First-principles data

r²SCAN run on AlTlMn2Zr2 in #63 finished: unit cell volume = 446.4 Å³, number of atoms in the cell = 24
r²SCAN run on Cu4TlRbCl4I2 in #6 finished: unit cell volume (12 atoms) = 315.2 Å³
r²SCAN run on SrCuO2 in Cmcm finished: unit cell volume (Z = 4) = 228.0 Å³
r²SCAN run on ZrAsSe in P4/nmm finished: unit cell volume (6 atoms) = 119.2 Å³